| formula | space group | system | theory | result |
|---|---|---|---|---|
| cubic indium calcium germanide In₂CaGe | Fm3̄m | on the lattice of Li2CaGe | DFT-LDA | density of states within about 0.2 eV of the Fermi level 0.378 states/eV per atom; mean Fermi velocity 9.770 10⁵ m/s |
| VNiSb | F-43m | at 2.5 GPa | HSE06 hybrid DFT | density of states within about 0.2 eV of the Fermi level 0.318 states/eV per atom; spin polarisation near the Fermi level 76.26 %; largest spin moment on one atom 2.283 μB |
| hexagonal scandium ruthenium selenide Sc₆RuSe₂ | P6̄2m | on the lattice of Sc6RuTe2 | r2SCAN meta-GGA | density of states within about 0.2 eV of the Fermi level 0.998 states/eV per atom |
| tetragonal Ba-Cu-Ga-Sn compound BaCuGaSn₂ | I4mm | on the lattice of BaPtGaSn2 | DFT (PBEsol) | density of states within about 0.2 eV of the Fermi level 0.341 states/eV per atom; Drude plasma energy (mean over directions) 5.159 eV; Drude plasma energy (in the basal plane) 5.756 eV; Drude plasma energy (along c) 3.683 eV; resistivity times mean free path, ρλ (mean over directions) 16.63 10⁻¹⁶ Ω m²; resistivity times mean free path, ρλ (in the basal plane) 13.85 10⁻¹⁶ Ω m² |
| cubic Ti-Ni-Cu compound TiNiCu₂ | F4̄3m | - | DFT-LDA | density of states within about 0.2 eV of the Fermi level 0.874 states/eV per atom; mean Fermi velocity 3.300 10⁵ m/s |
| tetragonal TiCuGeSi | P4/nmm | - | HSEsol | density of states within about 0.2 eV of the Fermi level 0.402 states/eV per atom |
| monoclinic phosphorus | P2/m | +0.5% uniaxial strain along [010] | HSE06+D3(BJ) | density of states within about 0.2 eV of the Fermi level 0.004 states/eV per atom; energy relative to the unstrained cell 0.247 meV/atom; uniaxial stress, positive in tension 0.874 GPa |
| CuAuSn | I4/mmm | +3% biaxial strain in the (001) plane | HSE06 hybrid DFT | density of states within about 0.2 eV of the Fermi level 0.270 states/eV per atom; mean in-plane stress, positive in tension 3.316 GPa |
| trigonal BaSi2 | P-3m1 | at 6 GPa | HSE06 hybrid DFT | density of states within about 0.2 eV of the Fermi level 0.233 states/eV per atom; mean Fermi velocity 6.151 10⁵ m/s |
| tetragonal Y-Pt-Pd compound YPt₂Pd | P4/mmm | - | AM05 | density of states within about 0.2 eV of the Fermi level 0.727 states/eV per atom; mean Fermi velocity 3.793 10⁵ m/s |
| rhombohedral Sc-Zn-Al compound Sc₂ZnAl₃ | R3̄m | - | r2SCAN meta-GGA | density of states within about 0.2 eV of the Fermi level 0.672 states/eV per atom; Drude plasma energy (mean over directions) 4.488 eV; Drude plasma energy (along c) 4.723 eV; resistivity times mean free path, ρλ (mean over directions) 11.78 10⁻¹⁶ Ω m²; resistivity times mean free path, ρλ (in the basal plane) 13.11 10⁻¹⁶ Ω m²; resistivity times mean free path, ρλ (along c) 9.791 10⁻¹⁶ Ω m² |
| FeAs4 | C2/m | (001) surface, 18.6 Å film | DFT (PBEsol) | density of states within about 0.2 eV of the Fermi level 0.343 states/eV per atom |
| IrO2 | P42/mnm | +3.38% shear strain between [100] and [001] | PBEsol+SOC | density of states within about 0.2 eV of the Fermi level 0.464 states/eV per atom |
| tetragonal Ti-Mn-Fe compound Ti₃MnFe₂ | P4/mmm | - | SCAN | density of states within about 0.2 eV of the Fermi level 0.478 states/eV per atom; spin polarisation near the Fermi level -55.12 %; largest spin moment on one atom 0.932 μB |
| orthorhombic Mo₄SiCN₂ | Pmm2 | - | optB88-vdW | density of states within about 0.2 eV of the Fermi level 0.432 states/eV per atom |
| orthorhombic Ir-Cu-Al compound IrCu₂Al₄ | Cmmm | - | DFT-LDA | density of states within about 0.2 eV of the Fermi level 0.234 states/eV per atom |
| orthorhombic Nb-Cu compound Nb₃Cu | Cmmm | - | r2SCAN meta-GGA | density of states within about 0.2 eV of the Fermi level 0.789 states/eV per atom; mean Fermi velocity 4.359 10⁵ m/s; Drude plasma energy (mean over directions) 5.846 eV; resistivity times mean free path, ρλ (mean over directions) 8.574 10⁻¹⁶ Ω m² |
| monoclinic La-Ir-Rh-Au compound La₄IrRh₃Au₂ | Cm | - | HSE06 hybrid DFT | density of states within about 0.2 eV of the Fermi level 0.435 states/eV per atom |
| tetragonal Nb-W-Mo compound NbW₃Mo₂ | P4/mmm | - | rev-vdW-DF2 | density of states within about 0.2 eV of the Fermi level 0.484 states/eV per atom |
| monoclinic iridium germanide Ir₅Ge | C2/m | - | r2SCAN meta-GGA | density of states within about 0.2 eV of the Fermi level 0.801 states/eV per atom |
| rhombohedral silver gallium telluride | R3̄m | on the lattice of InGaTe2 | r2SCAN meta-GGA | density of states within about 0.2 eV of the Fermi level 0.571 states/eV per atom; mean Fermi velocity 5.488 10⁵ m/s; Drude plasma energy (mean over directions) 4.423 eV; Drude plasma energy (in the basal plane) 4.446 eV; Drude plasma energy (along c) 4.377 eV; resistivity times mean free path, ρλ (mean over directions) 15.33 10⁻¹⁶ Ω m² |
| 1T-hafnium ditelluride | P3̄m1 | -1.6% uniaxial strain along [11-20] | HSE06+D3(BJ) | density of states within about 0.2 eV of the Fermi level 0.117 states/eV per atom |
| rhombohedral Ta-Nb-Mo compound TaNbMo₃ | R3m | - | r2SCAN meta-GGA | density of states within about 0.2 eV of the Fermi level 0.482 states/eV per atom; Drude plasma energy (mean over directions) 6.352 eV; Drude plasma energy (in the basal plane) 6.646 eV; Drude plasma energy (along c) 5.717 eV; resistivity times mean free path, ρλ (mean over directions) 9.489 10⁻¹⁶ Ω m²; resistivity times mean free path, ρλ (in the basal plane) 8.695 10⁻¹⁶ Ω m² |
| tetragonal Ta-Cu-Al compound TaCuAl | P4/nmm | - | BLYP | density of states within about 0.2 eV of the Fermi level 0.529 states/eV per atom |